According to N12, RbGaSbH (space group No. 156) has an electron effective mass of 0.05 mₑ.
At the r²SCAN+rVV10 level, BaTiSe3 (space group Cmc21) shows a CIELAB lightness of 64, an a* coordinate in CIELAB color space of 4, a b* of 3 and a chroma C* of 5.
According to r²SCAN+rVV10, amorphous Pb$_{24.4}$Ba$_{19.5}$Bi$_{4.9}$O$_{51.2}$ (remark: a learned potential made the glass) has a mass density ρ$_{m}$ of 6.96 g/cm³.
According to r2SCAN meta-GGA, Mg$_{3}$ZnO$_{4}$ (space group No. 6) has a formation energy from the elements of -2.61 eV atom⁻¹.
At the r²SCAN+rVV10, against HSE06's band edges level, a P$_{\mathrm{Se}}$ center in alpha-As$_{2}$Se$_{3}$ shows a defect donor level below the conduction band edge of 1.16 eV, an acceptor CTL w.r.t. VBM of 0.84 eV, a depth of the defect's deepest level from the nearer band edge of 0.84 eV, a peak emission energy E$_{em}$ of the defect of 0.64 eV and a classical capture barrier of 0.18 eV.
According to r2SCAN meta-GGA, TaRu$_{6}$In$_{5}$ (space group No. 65) (remark: metallic, and in good metals electrons carry most of the heat) has a bulk/shear modulus ratio of 2.07, a longitudinal sound velocity of 5.26 km s⁻¹, a transverse elastic wave velocity v$_{t}$ of 2.85 km s⁻¹, an average sound speed v$_{avg}$ of 3.18 km s⁻¹, a Debye temp. of 374 K and a minimum lattice thermal conductivity κ$_{min}$ of 0.95 W/(m K).
At the r2SCAN meta-GGA level, A15 Zr$_{3}$Sn (space group No. 223) shows a formation energy from the elements of -0.40 eV atom⁻¹.
At the r²SCAN+rVV10 level, HoS(100) (Fm$\bar{3}$m) on a Cu(110) (Fm$\bar{3}$m) substrate, fit 3 shows a work of interfacial separation of 1.76 J/m², a closest atomic contact across the interface of 2.52 Å and a contact potential difference (CPD) of -2.14 eV.
At the r²SCAN+U level, CaMoF$_{5}$ (space group No. 15) shows an average volume per atom of 15.9 A^3/atom.
According to r2SCAN meta-GGA, C15 TiFe$_{2}$ has a real dielectric function ε$_{1}$(633 nm) of -6.8 and an imaginary permittivity ε″ at 633 nm of 34.
At the vdW-DF3-opt2 level, NaSn$_{2}$As$_{2}$ (space group No. 166) shows a formation energy from the elements of -0.27 eV atom⁻¹.
According to DFT-LDA, PbCdSn$_{2}$Se$_{4}$ (space group No. 10) (+1.6% biaxial strain in (001), no Poisson relaxation) has a softest optical mode frequency at q = 0 (negative if unstable) of 28.36 cm^-1.
According to r²SCAN with HSE06 band edges, Sr on Ag's site in KAgO (space group I4/mmm) (remark: further charges may be stable) has a number of unpaired electrons in the +1 charge state of 0.00 and a number of unpaired electrons in the 0 charge state of 1.
According to r²SCAN+U, LaMnO4 (space group P21/c) has a Curie temperature of 8.3 K, a MFA critical temperature T$_{c}$ of 12 K, a Curie–Weiss temperature of 12 K, an energy span of the magnon dispersion of 5.8 meV, a quadratic spin-wave dispersion coefficient of 13 meV Å² and an exchange stiffness constant of 0.13 pJ/m.
At the r2SCAN meta-GGA level, LaMoO$_{5}$ (space group No. 14) shows a magnitude of e²qQ/h at the Mo site of 3.42 MHz and a position of the highest-frequency peak in the molybdenum NQR spectrum of 0.950 MHz.
At the r2SCAN meta-GGA level, Ru$_{4}$Ga$_{3}$Ge (space group No. 47) shows a real dielectric function ε$_{1}$(633 nm) of 4.3 and an imaginary permittivity ε″ at 633 nm of 6.3.